Compound	Space group	Functional	Result
Sc4GaO	Cmcm	r2SCAN meta-GGA	interband ε2 (3 eV) 11; interband ε2 (5 eV) 8.6
intermetallic Zr3Pt12Ga	P4/mmm	r2SCAN meta-GGA	electrons per atom (filled shells, Ga 4p) 2.1; band centre from the Fermi level (filled shells, Ga 4p) -4.96 eV
calcium palladium germanide CaPd2Ge2	I4/mmm	r2SCAN meta-GGA	bulk modulus 96 GPa
intermetallic Pd6Ag2Sn	C2/m	r2SCAN meta-GGA	electrons per atom (filled shells, Sn 5p) 2.5; band centre from the Fermi level (filled shells, Sn 5p) -4.07 eV